Simulation summary

At the SevenNet-l3i5 (machine-learned potential) level, cesium tetrafluoromanganate(II) [I4/mmm] shows a volume of the unit cell (Z = 2) of 290.3 Å³.

At the r2SCAN0 level, Pb6Se5S [P-62m] shows a volume of the unit cell of 345.6 Å³ and a number of formula units Z of 1.

According to DFT-r2SCAN, KCoN [P63/mmc] has a volume of the unit cell (6 atoms) of 155.9 Å³ and a volume per atom of 25.98 Å³.

According to r2SCAN+D3(BJ), hafnium germanate [Cmmm] has a volume of the unit cell of 130.6 Å³ and a number of formula units Z of 2.